DFT results

Within r²SCAN+U and HSE06, brownmillerite Ca2Cr2O5 (remark: signs depend on the cell's orientation) is found to have an e15 of -0.27 C m⁻², an e24 of -0.05 C m⁻², an e31 of -0.57 C m⁻², an e32 of -0.25 C m⁻² and an e33 of 0.22 C m⁻². Within r2SCAN meta-GGA, VBO4 [I-4, No. 82] (remark: signs depend on the cell's orientation) is found to have an e14 of -0.14 C m⁻², an e15 of 0.25 C m⁻², an e31 of 0.12 C m⁻² and an e36 of -0.07 C m⁻². Ag2HgGeSeS3 [Cm] was studied in r2SCAN meta-GGA (remark: signs depend on the cell's orientation), where its e31 equals 0.19 C m⁻², its e32 equals -0.08 C m⁻², its e33 equals 0.04 C m⁻² and its e35 equals 0.01 C m⁻². Within r2SCAN meta-GGA, Ga4SnS7 [Pc, No. 7] (remark: signs depend on the cell's orientation) is found to have an e31 of -0.12 C m⁻², an e32 of 0.11 C m⁻², an e33 of -0.25 C m⁻² and an e35 of -0.05 C m⁻². BiIrS [P213] was studied in r2SCAN meta-GGA (remark: signs depend on the cell's orientation), where its e14 equals -0.04 C m⁻². Within r²SCAN+rVV10 and r²SCAN, C4H7KO6 [Cc, No. 9] (remark: signs depend on the cell's orientation) is found to have an e11 of -0.20 C m⁻², an e12 of -0.14 C m⁻², an e13 of -0.34 C m⁻², an e15 of 0.19 C m⁻², an e24 of 0.10 C m⁻² and an e26 of 0.04 C m⁻². Within r2SCAN meta-GGA, BaTa2N4 [Cc, No. 9] (remark: signs depend on the cell's orientation) is found to have an e31 of -0.14 C m⁻², an e32 of -0.29 C m⁻², an e33 of -0.95 C m⁻² and an e35 of -0.11 C m⁻². Within r²SCAN+U and HSE06, Mn2ZrF8 [I-4] (remark: signs depend on the cell's orientation) is found to have an e14 of -0.09 C m⁻², an e15 of 0.05 C m⁻², an e31 of 0.00 C m⁻² and an e36 of 0.80 C m⁻². Ba4CaMn2MoO12 [R3m, No. 160] was studied in r²SCAN+U and HSE06 (remark: signs depend on the cell's orientation), where its e15 equals -0.09 C m⁻², its e22 equals 0.33 C m⁻², its e31 equals 0.56 C m⁻² and its e33 equals 1.24 C m⁻². Within r2SCAN meta-GGA, LaGeSbO6 [P312] (remark: signs depend on the cell's orientation) is found to have an e14 of 0.09 C m⁻² and an e22 of -0.24 C m⁻². Within r2SCAN meta-GGA, ZnGa2S4 [P-42m, No. 111] (remark: signs depend on the cell's orientation) is found to have an e14 of 0.14 C m⁻² and an e36 of 0.12 C m⁻². Within r²SCAN+rVV10 and r²SCAN, AlSe [P6_3mc, No. 186] (remark: signs depend on the cell's orientation) is found to have an e15 of -0.01 C m⁻², an e31 of 0.00 C m⁻² and an e33 of 0.00 C m⁻². Within r²SCAN+rVV10 and r²SCAN, C12H22CaO14 [C2, No. 5] (remark: signs depend on the cell's orientation) is found to have an e14 of -0.05 C m⁻², an e16 of 0.01 C m⁻², an e21 of -0.02 C m⁻², an e22 of 0.13 C m⁻², an e23 of 0.12 C m⁻² and an e25 of -0.06 C m⁻². Within r2SCAN meta-GGA, SrZrTeO6 [P312, No. 149] (remark: signs depend on the cell's orientation) is found to have an e14 of 0.03 C m⁻² and an e22 of 0.21 C m⁻². Within r2SCAN meta-GGA, Cd4ZnO5 [I4] (remark: signs depend on the cell's orientation) is found to have an e14 of 0.00 C m⁻², an e15 of 0.09 C m⁻², an e31 of -0.03 C m⁻² and an e33 of -2.40 C m⁻². Within r2SCAN meta-GGA, BaZnTe2O7 [Ama2, No. 40] (remark: signs depend on the cell's orientation) is found to have an e15 of -0.04 C m⁻², an e24 of -0.10 C m⁻², an e31 of -0.35 C m⁻², an e32 of -0.05 C m⁻² and an e33 of 0.56 C m⁻².